DFT results

formula & space group & method & result \\
\hline
AgCoHf4 & P4/mmm, #123 & r²SCAN & average partial charge on hafnium by Bader partitioning 0.61 e; average partial charge on cobalt by Bader partitioning -1.33 e; average partial charge on silver by Bader partitioning -1.11 e \\
Ag2PdSc3 & P4/mmm, #123 & r²SCAN & average partial charge on scandium by Bader partitioning 1.57 e; average partial charge on palladium by Bader partitioning -1.74 e; average partial charge on silver by Bader partitioning -1.48 e \\